{"compound": "Ba2Pt6GaAs", "space_group": "R-3m", "system": "(11-20) surface, 6.7 Å film", "method": "PET-OMat-S (machine-learned potential)", "γ_surf [J/m2]": 0.8}
{"compound": "Y2CuO4", "space_group": "Cmce", "system": "(100) surface, ending in half a plane of CuO2 over Y", "method": "r2SCAN", "γ_surf [J/m2]": 1.4}
{"compound": "rhombohedral Y₂Co₃Ru(202̄5) surface", "space_group": "R3̄m", "method": "r2SCAN", "γ_surf [J/m2]": 1.7}
{"compound": "trigonal BiIn₃Te₂(011̄1) surface", "space_group": "P3̄m1", "method": "r2SCAN+rVV10", "γ_surf [J/m2]": 0.5}
{"compound": "orthorhombic Ti₃In(100) surface", "space_group": "Pmmn", "system": "11.8 Å film", "method": "PBEsol", "γ_surf [J/m2]": 1.8}
{"compound": "rhombohedral ScCrN₂(101̄1) surface", "space_group": "R3̄m", "system": "a half layer of Sc termination above N", "method": "r2SCAN", "γ_surf [J/m2]": 2.7}
{"compound": "hexagonal Ti₂SiN(101̄1) surface", "space_group": "P6₃/mmc", "method": "r2SCAN", "γ_surf [J/m2]": 1.9}
{"compound": "hexagonal BaAg₂Al(101̄0) surface", "space_group": "P6₃/mmc", "system": "4.0 Å film", "method": "HSE06", "remark": "doubtful: it includes the strain energy of another functional's geometry", "γ_surf [J/m2]": 0.8}
{"compound": "cubic Rh(221) surface", "space_group": "Pm3̄m", "method": "r2SCAN", "γ_surf [J/m2]": 0.3}
{"compound": "YbMg2Sb2", "space_group": "P-3m1", "system": "(11-21) surface, ending in Mg over Sb", "method": "r2SCAN+rVV10", "γ_surf [J/m2]": 1.0}
{"compound": "orthorhombic Ba₂Sc₂O₅(010) surface", "space_group": "Ima2", "method": "r2SCAN+rVV10", "γ_surf [J/m2]": 1.3}
{"compound": "trigonal Hf₂TaMn₃(112̄0) surface", "space_group": "P3̄m1", "system": "no spin", "method": "PBEsol", "γ_surf [J/m2]": 2.8}
{"compound": "rhombohedral K₃Sc₄Te₈(011̄5) surface", "space_group": "R3̄m", "method": "r2SCAN+rVV10", "γ_surf [J/m2]": 0.5}
{"compound": "monoclinic NaBaBS₃(110) surface", "space_group": "P2₁/c", "method": "r2SCAN+rVV10", "γ_surf [J/m2]": 0.5}
{"compound": "tetragonal Tc₂Al(107) surface", "space_group": "I4/mmm", "method": "r2SCAN", "γ_surf [J/m2]": 3.0}
{"compound": "monoclinic LaAsO₃(111̄) surface", "space_group": "P2₁/m", "method": "r2SCAN", "γ_surf [J/m2]": 0.5}
{"compound": "tetragonal HfTiAg₂(110) surface", "space_group": "P4mm", "system": "7.1 Å film", "method": "PBEsol", "γ_surf [J/m2]": 1.8}
{"compound": "rhombohedral Fe₄Co₃(101̄7) surface", "space_group": "R3̄m", "method": "r2SCAN", "γ_surf [J/m2]": 2.6}
{"compound": "orthorhombic Cd₃HgO₄(110) surface", "space_group": "Pmn2₁", "system": "9.6 Å film", "method": "r2SCAN+D3(BJ)-ATM", "γ_surf [J/m2]": 0.9}
{"compound": "La3Cu2Si3", "space_group": "Cmcm", "system": "(041) surface", "method": "r2SCAN", "γ_surf [J/m2]": 1.0}
{"compound": "tetragonal Cs₂NaCaH₅(101) surface", "space_group": "I4mm", "method": "r2SCAN+rVV10", "γ_surf [J/m2]": 0.2}
{"compound": "LiSiB6", "space_group": "Cmce", "system": "(110) surface", "method": "r2SCAN", "γ_surf [J/m2]": 2.5}
{"compound": "monoclinic Ag₂InGaO₄(010) surface", "space_group": "C2/m", "method": "r2SCAN", "γ_surf [J/m2]": 0.9}
{"compound": "KSc2O2N", "space_group": "P-3m1", "system": "(0001) surface", "method": "r2SCAN+rVV10", "remark": "may be polar", "γ_surf [J/m2]": 2.4}
{"compound": "MgNb35N18", "space_group": "Cm", "system": "(100) surface", "method": "r2SCAN", "γ_surf [J/m2]": 3.0}
{"compound": "monoclinic WSi₂(112̄) surface", "space_group": "C2/m", "method": "r2SCAN", "γ_surf [J/m2]": 2.2}
{"compound": "tetragonal Sr₂MnMoO₆(100) surface", "space_group": "I4/m", "system": "a half layer of O termination above a half layer of O and Sr₂MnMoO₂", "method": "r2SCAN+U", "γ_surf [J/m2]": 0.9}
{"compound": "tetragonal GeSiS₄(001) surface", "space_group": "P4̄m2", "method": "r2SCAN+rVV10", "γ_surf [J/m2]": 0.1}
{"compound": "orthorhombic CaAgVO₄(001) surface", "space_group": "Pnma", "system": "a half layer of O termination above a half layer of O, Ag, V, 2 O, Ca, Ca, 2 O, V, Ag and 2 O", "method": "r2SCAN", "γ_surf [J/m2]": 0.6}
{"compound": "hexagonal Zr₅Al₃N(213̄0) surface", "space_group": "P6₃/mcm", "method": "r2SCAN", "γ_surf [J/m2]": 1.9}
{"compound": "orthorhombic HfVMo(011) surface", "space_group": "Imma", "method": "r2SCAN", "γ_surf [J/m2]": 2.8}
{"compound": "Sr2Ag2Ga", "space_group": "C2/c", "system": "(100) surface, 10.0 Å film", "method": "HISS", "remark": "doubtful: it includes the strain energy of another functional's geometry", "γ_surf [J/m2]": 0.5}